First-principles data

According to r2SCAN, tetragonal strontium iron arsenide (SrFe$_2$As$_2$) [I4/mmm] has a net magnetic moment of 0.00 μB per formula unit.

According to r2SCAN, orthorhombic Pt$_5$Mg$_3$ [Cmmm] has a total spin moment of 0.00 μB per formula unit.

At the PBEsol+SOC level, monoclinic SnV$_3$O$_8$ [P2] shows a total magnetic moment per formula unit of 3.00 μB.

At the r2SCAN level, KBiF4 [I41/amd] shows a total magnetic moment of 0.00 μB/formula unit.

According to r2SCAN, cubic Hf$_{12}$AlMg$_3$C$_4$N$_{12}$ [Im$\bar{3}$m] has a net moment per formula unit of 0.00 μB.

According to r²SCANh, monoclinic ReTlO$_3$ [C2/c] has a net moment of 0.00 μB per formula unit.

At the r2SCAN level, monoclinic Ag$_2$Ca$_2$F$_7$ [C2/m] shows a net moment of 1.00 μB per formula unit.

According to r2SCAN, tetragonal Bi$_4$NbTi$_4$ [I4/m] (remark: the magnetic order is undecided) has a total spin moment of 1.84 μB per formula unit.

According to r2SCAN, monoclinic TiHfGeO$_6$ [P2$_1$/c] has a magnetic moment of 0.00 μB per formula unit.

According to r2SCAN, cubic Cu$_4$MgSr [F$\bar{4}$3m] has a magnetic moment per formula unit of 0.00 μB.

At the PBE level, tetragonal diboron trioxide (B$_2$O$_3$) [I$\bar{4}$2d] shows a total magnetic moment of 0.00 μB per formula unit.

At the r2SCAN level, Na₂ScF₅ [Cmcm, #63] shows a total magnetic moment per formula unit of 0.00 μB.

According to r2SCAN, tetragonal Sn$_2$Nb$_{15}$Mg$_3$ [P$\bar{4}$m2] has a net moment of 0.00 μB per formula unit.

According to vdW-DF-cx, tetragonal BiMnNa [P4/nmm] has a net moment of 0.00 μB/formula unit.

At the PBEsol level, V2Pd2GeSi [Pmc21] (remark: another spin order may be lower) shows a net magnetic moment of 1.75 μB per formula unit.

At the r2SCAN level, orthorhombic NiCoSi$_2$ [Pmm2] shows a total magnetic moment per formula unit of 0.47 μB.

At the r2SCAN level, Y₂MnAsO₇ [Imma, #74] (remark: another spin order may be lower) shows a net magnetic moment per formula unit of 4.00 μB.

At the vdW-DF level, FeCoPt2O6 [Cmmm] (remark: another spin order may be lower) shows a net magnetic moment of 4.98 μB/formula unit.

According to r²SCAN+rVV10, tetragonal Al$_6$RhLa [P4/mmm] has a magnetic moment of 0.00 μB per formula unit.

According to HSE06, trigonal ZnMg$_4$S$_5$ [P3m1] has a net moment of 0.00 μB per formula unit.

At the r2SCAN level, ThCr2Si2-type Ni$_2$PrAs$_2$ (remark: 4f moments left out) shows a magnetic moment per formula unit of 0.00 μB.

According to r2SCAN, hexagonal Ni$_9$Mg$_2$Ge$_8$ [P6/mmm] has a total spin moment per formula unit of 0.00 μB.

At the r²SCAN+rVV10 level, C1b CoMnSb shows a magnetic moment of 3.11 μB per formula unit.

At the r2SCAN level, hexagonal GaMg$_6$Ge$_2$ [P$\bar{6}$2m] shows a net magnetic moment of 0.00 μB/formula unit.